Simulation summary

Task: estimate the r2SCAN result for the (10-11) surface of ZnRhF6 (R-3) (ending in half a plane of Zn over F).
Answer: calculated electronic band gap of the surface 0.35 eV

Q: What does r2SCAN give for the Ho2ZnS4 (100) surface (Pnma) (outermost layer Ho, subsurface 2 S) (remark: 4f levels left out)?
A: The calculated electronic band gap of the surface is 2.40 eV.

Q: What does r2SCAN give for the BaC2O2N2 (10-110) surface (R-3c) (outermost layer O, subsurface N)?
A: The calculated electronic band gap of the surface is 4.61 eV.

Task: estimate the r2SCAN result for the Ba(O2)2 (010) surface (P21/c) (outermost layer O, subsurface O and Ba).
Answer: calculated electronic band gap of the surface 0.49 eV

Q: What does r2SCAN+rVV10 give for the α-Mg3Bi2 (01-11) surface (P-3m1) (outermost layer Bi, subsurface Mg)?
A: The calculated electronic band gap of the surface is 0.26 eV.

Q: What does r2SCAN give for the (111) surface of BaCuO2 (Cmcm) (ending in half a plane of Cu over O)?
A: The calculated electronic band gap of the surface is 0.74 eV.

Task: estimate the r2SCAN result for the BaSeO3 (11-1) surface (P21/m) (outermost layer O, subsurface SeO).
Answer: calculated electronic band gap of the surface 4.25 eV

Task: estimate the r2SCAN result for the α-PbO2-type GeO2 (001) surface (outermost layer O, subsurface Ge).
Answer: calculated electronic band gap of the surface 2.59 eV

Task: estimate the r2SCAN result for the ScVO4 (001) surface (Cmcm) (outermost layer a half-occupied layer of Sc, subsurface O).
Answer: calculated electronic band gap of the surface 3.44 eV

Task: estimate the r2SCAN result for the Dy3CuGeS7 (10-10) surface (P63) (outermost layer S, subsurface S and Dy) (remark: 4f levels left out).
Answer: calculated electronic band gap of the surface 2.13 eV

Task: estimate the r2SCAN result for the Ba2YCu5S6 (10-1) surface (C2/m) (outermost layer Cu, subsurface 2 S).
Answer: calculated electronic band gap of the surface 1.10 eV

Task: estimate the r2SCAN result for the (331) surface of Li2O (Fm-3m) (ending in Li over O).
Answer: calculated electronic band gap of the surface 3.82 eV

Q: What does r2SCAN give for the Bi3TaO7 (010) surface (C2221) (outermost layer O (out of 4 O), subsurface 2 Bi, 3 O (out of 4 O) and 2 O)?
A: The calculated electronic band gap of the surface is 2.15 eV.

Q: What does r2SCAN give for the orthorhombic ZnGeN2 (010) surface (outermost layer N, subsurface ZnGe)?
A: The calculated electronic band gap of the surface is 2.14 eV.

Q: What does r2SCAN give for the AgZn2GaSe4 (101) surface (I-42m) (outermost layer a half-occupied layer of Ag, subsurface Se)?
A: The calculated electronic band gap of the surface is 1.27 eV.

Task: estimate the r2SCAN+rVV10 result for the Ca4MgSe5 (10-110) surface (R-3m) (outermost layer Ca4MgSe5, subsurface Ca4MgSe5).
Answer: calculated electronic band gap of the surface 2.49 eV

Task: estimate the r2SCAN+rVV10 result for the (-112) surface of Sb16Se21S3 (P-1) (ending in Se3S over Sb8Se6).
Answer: calculated electronic band gap of the surface 0.91 eV

Task: estimate the r2SCAN result for the HgBeS2 (102) surface (I-42d) (outermost layer S, subsurface Hg2Be2S2).
Answer: calculated electronic band gap of the surface 1.89 eV